Simulation summary

We ran optB86b-vdW on vanadium(III) oxychloride (space group Pmmn) (remark: in its own antiferromagnetic order) and found that its net magnetic moment is 0.00 μB/formula unit.
When ClErH2O2 (space group P21/m) is calculated with DFT (PBE) (remark: 4f moments left out), the net magnetic moment is 0.00 μB/formula unit.
We ran DFT (PBE) on La3AuI3 (space group P21/m) and found that its net magnetic moment is 0.00 μB/formula unit.
When PdTi2W (space group P4/mmm) is calculated with r2SCAN meta-GGA, the net magnetic moment is 0.00 μB/formula unit.